| crystal | space group | functional | result |
|---|---|---|---|
| BiK₂LaO₄ | #10 | DFT (r2SCAN) | n(Bi 6s) per atom summed over filled states 1.8; occupied Bi 6s band centre relative to the VBM -8.70 eV; n(Bi 6p) per atom summed over filled states 1.4; occupied Bi 6p band centre relative to the VBM -3.57 eV; n(O 2p) per atom summed over filled states 5.0; occupied O 2p band centre relative to the VBM -2.08 eV |
| AgBaLa₂ | #99 | DFT (r2SCAN) | n(Ag 4d) per atom summed over filled states 9.8; DOS-weighted average of E − EF over occupied Ag 4d states -4.95 eV |
| AgAu₇Ga₂ | #139 | DFT (r2SCAN) | n(Ga 4p) per atom summed over filled states 2.5; DOS-weighted average of E − EF over occupied Ga 4p states -4.15 eV |
| NdO₃V | #2 | r2SCAN+U | n(Nd 5d) per atom summed over filled states 1.2; occupied Nd 5d band centre relative to the VBM -4.66 eV; n(V 3d) per atom summed over filled states 3.1; occupied V 3d band centre relative to the VBM -2.48 eV; n(O 2p) per atom summed over filled states 5.0; occupied O 2p band centre relative to the VBM -4.16 eV |
| Ni₂RuY₈ | #12 | DFT (r2SCAN) | n(Y 4d) per atom summed over filled states 2.1; DOS-weighted average of E − EF over occupied Y 4d states -1.39 eV; n(Ni 3d) per atom summed over filled states 8.8; DOS-weighted average of E − EF over occupied Ni 3d states -1.78 eV; n(Ru 4d) per atom summed over filled states 7.5; DOS-weighted average of E − EF over occupied Ru 4d states -1.80 eV |
| CaLaPd₁₀ | #47 | DFT (r2SCAN) | n(La 5d) per atom summed over filled states 1.8; DOS-weighted average of E − EF over occupied La 5d states -2.70 eV; n(La 4f) per atom summed over filled states 0.2; DOS-weighted average of E − EF over occupied La 4f states -2.05 eV; n(Pd 4d) per atom summed over filled states 9.3; DOS-weighted average of E − EF over occupied Pd 4d states -2.60 eV |
| C₂₀H₁₂FeN₈Pt | #2 | r2SCAN+rVV10 | n(N 2p) per atom summed over filled states 3.4; occupied N 2p band centre relative to the VBM -4.89 eV; n(H 1s) per atom summed over filled states 0.7; occupied H 1s band centre relative to the VBM -6.87 eV |
| Fr₂I₄Yb | #139 | r2SCAN+rVV10 | n(Yb 5d) per atom summed over filled states 1.6; n(Yb 4f) per atom summed over filled states 14; occupied Yb 4f band centre relative to the VBM -0.07 eV; n(I 5p) per atom summed over filled states 5.5; occupied I 5p band centre relative to the VBM -4.15 eV |